DFT results

Within DFT (PBEsol), AlB2-type HfB2 (ε_[0001] = -2.4%, uniaxial) is found to have a mean transverse strain ε_trans of 0.489 %.
Within DFT (r2SCAN), B2NP (space group P-4m2, tetragonal) (ε_[001] = +0.5%, uniaxial) is found to have a mean transverse strain ε_trans of -0.098 %.
Within rev-vdW-DF2, W2SeTe3 (space group P3m1) (-3% uniaxial strain along [1-100]) is found to have a mean transverse strain ε_trans of 0.580 %.
Within DFT (PBEsol), Be (space group P63/mmc) (+1.2% uniaxial strain along [0001]) is found to have a mean transverse strain ε_trans of 0.004 %.
Within DFT (PBEsol), hexagonal La2O3 (space group P-3m1) (-1.2% uniaxial strain along [0001]) is found to have a mean transverse strain ε_trans of 0.308 %.